According to r²SCAN, Ag2CuS2 [Immm] has an unscreened Drude plasma energy of 3.50 eV, a minimum unscreened ħω_p over polarizations of 1.30 eV, a lowest bulk plasmon energy of 13.11 eV, an interband transition threshold of 0.80 eV, a solar absorptance of an opaque sample of 66 % and a daylight transmission at 10 nm thickness of 54 %. At the r²SCAN level, AuNb₅Ta₂ [No. 139] shows an unscreened Drude plasma energy of 5.49 eV, a minimum unscreened ħω_p over polarizations of 5.37 eV, a lowest bulk plasmon energy of 13.53 eV, a plasmonic FOM (−Re ε/Im ε) at 633 nm of 0.41, a solar absorptance of an opaque sample of 31 % and a daylight transmission at 10 nm thickness of 20 %. At the r²SCAN level, Al₃Ca₂Rh [No. 166] shows an unscreened Drude plasma energy of 4.49 eV, a lowest bulk plasmon energy of 13.66 eV, a plasmonic FOM (−Re ε/Im ε) at 633 nm of 0.43, a solar absorptance of an opaque sample of 36 %, a daylight transmission at 10 nm thickness of 32 % and a hyperbolic bandwidth of 0.00 eV. According to r²SCAN, Ru₂ScZr₂ [No. 63] has an unscreened Drude plasma energy of 3.83 eV, a minimum unscreened ħω_p over polarizations of 2.72 eV, a lowest bulk plasmon energy of 13.34 eV, a solar absorptance of an opaque sample of 44 %, a daylight transmission at 10 nm thickness of 21 % and a hyperbolic bandwidth of 0.00 eV. At the r²SCAN level, CN₃O₂Y₆ [No. 12] shows an unscreened Drude plasma energy of 3.73 eV, a minimum unscreened ħω_p over polarizations of 3.60 eV, a lowest bulk plasmon energy of 1.40 eV, a transparency window width above the plasmon energy of 0.20 eV, a solar absorptance of an opaque sample of 64 % and a daylight transmission at 10 nm thickness of 69 %. At the r²SCAN level, Ca₅Cu₂Zn [No. 140] shows an unscreened Drude plasma energy of 3.23 eV, a minimum unscreened ħω_p over polarizations of 2.96 eV, a lowest bulk plasmon energy of 10.21 eV, a plasmonic FOM (−Re ε/Im ε) at 633 nm of 1.3, a solar absorptance of an opaque sample of 28 % and a daylight transmission at 10 nm thickness of 47 %. At the r²SCAN level, LaMnRuSi₂ [No. 119] shows an unscreened Drude plasma energy of 3.39 eV, a minimum unscreened ħω_p over polarizations of 3.13 eV, a lowest bulk plasmon energy of 15.67 eV, a solar absorptance of an opaque sample of 49 %, a daylight transmission at 10 nm thickness of 27 % and a hyperbolic bandwidth of 0.00 eV. According to r2SCAN+rVV10, La₆Se₅Sn [No. 12] has an unscreened Drude plasma energy of 3.65 eV, a minimum unscreened ħω_p over polarizations of 3.54 eV, a lowest bulk plasmon energy of 1.38 eV, a transparency window width above the plasmon energy of 0.00 eV, a solar absorptance of an opaque sample of 57 % and a daylight transmission at 10 nm thickness of 56 %.